First-principles data

Task: estimate the r2SCAN meta-GGA result for cubic AlIrRuHf in F-43m (calculated at 600 K).
Answer: cubic force at classical thermal amplitudes (% of harmonic) 14, Γ<sub>4ph</sub> as a percentage of Γ<sub>total</sub> for heat-carrying phonons 7 and wave-like tunneling share of κ<sub>L</sub> in percent 1

Task: estimate the r2SCAN+U result for Ba2CrTaO6 in Fm-3m (at 300 K).
Answer: cubic force at classical thermal amplitudes (% of harmonic) 15, Γ<sub>4ph</sub> as a percentage of Γ<sub>total</sub> for heat-carrying phonons 4 and wave-like tunneling share of κ<sub>L</sub> in percent 3

Q: What does r2SCAN meta-GGA give for rhombohedral Sr<sub>2</sub>OCN<sub>2</sub> in R-3m (calculated at 300 K)?
A: The cubic force at classical thermal amplitudes (% of harmonic) is 17, the Γ<sub>4ph</sub> as a percentage of Γ<sub>total</sub> for heat-carrying phonons is 22 and the wave-like tunneling share of κ<sub>L</sub> in percent is 9.

Q: What does r2SCAN+U give for rhombohedral MoCrF<sub>6</sub> in R-3 (calculated at 300 K)?
A: The cubic force at classical thermal amplitudes (% of harmonic) is 18, the Γ<sub>4ph</sub> as a percentage of Γ<sub>total</sub> for heat-carrying phonons is 9 and the wave-like tunneling share of κ<sub>L</sub> in percent is 3.

Task: estimate the r2SCAN meta-GGA result for skutterudite Ru<sub>4</sub>CeAs<sub>12</sub> (calculated at 300 K).
Answer: cubic force at classical thermal amplitudes (% of harmonic) 14, Γ<sub>4ph</sub> as a percentage of Γ<sub>total</sub> for heat-carrying phonons 7 and wave-like tunneling share of κ<sub>L</sub> in percent 3

Task: estimate the r2SCAN meta-GGA result for orthorhombic La<sub>2</sub>SiO<sub>4</sub>Se in Pbcm (calculated at 600 K).
Answer: cubic force at classical thermal amplitudes (% of harmonic) 21, Γ<sub>4ph</sub> as a percentage of Γ<sub>total</sub> for heat-carrying phonons 12 and wave-like tunneling share of κ<sub>L</sub> in percent 28

Q: What does r2SCAN meta-GGA give for β-TaON in P21/c (at 600 K)?
A: The cubic force at classical thermal amplitudes (% of harmonic) is 15, the Γ<sub>4ph</sub> as a percentage of Γ<sub>total</sub> for heat-carrying phonons is 5 and the wave-like tunneling share of κ<sub>L</sub> in percent is 5.

Task: estimate the r2SCAN+rVV10 result for orthorhombic Bi<sub>2</sub>MgSr<sub>2</sub> in Cmc2<sub>1</sub> (calculated at 600 K).
Answer: cubic force at classical thermal amplitudes (% of harmonic) 27, Γ<sub>4ph</sub> as a percentage of Γ<sub>total</sub> for heat-carrying phonons 14 and wave-like tunneling share of κ<sub>L</sub> in percent 12